DFT results

Calculations on orthorhombic La7In3N2 (space group Cmmm) with r²SCAN yield an energy above the hull (EAH) of 39 meV/atom, a cohesive energy per atom of 4.63 eV atom⁻¹, an electronic DOS g(E_F) of 0.71 per eV per atom, a bare linear specific-heat coefficient γ_b of 20.0 mJ/(mol K²) and a density ρ of 6.74 g/cm^3.

Calculations on NiSi2 (space group Fm-3m) with PBEsol+DMFT at 600 K with a fixed double counting yield a minimum of the magnetic-ion character at the VBM and at the CBM (DMFT, 0 if gapless or if the gap is set by a wide band) of 0.00 % and an electronic heat capacity coefficient by DMFT of 2.13 mJ/(mol K²).

With PBEsol+DMFT, we obtain for hexagonal V4HfSiN2 (space group P-6m2) a Sommerfeld constant of 20.280 mJ/(mol K²).

With r²SCAN, we obtain for monoclinic ZnAu2F8 (space group P2_1/c) a vibrational entropy S_vib at T = 50 K of 41 J/(mol K), a vibrational entropy S_vib at T = 100 K of 107 J/(mol K), a vibrational entropy S_vib at T = 200 K of 219 J/(mol K), a vibrational entropy S_vib at T = 298 K of 305 J/(mol K), a vibrational entropy S_vib at T = 600 K of 477 J/(mol K) and a vibrational entropy S_vib at T = 1000 K of 614 J/(mol K).